DFT results

Formula, Space group, Theory, Result
Ti8C4N3, C2/m, DFT-PBEsol, cell volume 306.9 Å³; number of formula units Z 2; volume per atom 10.23 Å³
CuP15, P-1, DFT-r2SCAN, unit-cell volume (32 atoms) 686.4 Å³